Calculated properties

## 3R-cuprous aluminate, temperature: 300
r2SCAN+U results
Γ_4ph/Γ_total of heat-carrying phonons at room temperature (r2SCAN+U, BTE): 9.8 %
MFP above which phonons contribute half of κ_L at room temperature from the Boltzmann transport equation with r²SCAN+U: 71.6 nm